First-principles data

At the hybrid DFT (HSE06) level, Br$_6$Cs$_2$CuFe (I4/mmm, no. 139) shows a theoretical electronic band gap of 1.32 eV.
According to DFT (r2SCAN), TiV5Mn6 (Cmmm) has a theoretical electronic band gap of 0.00 eV.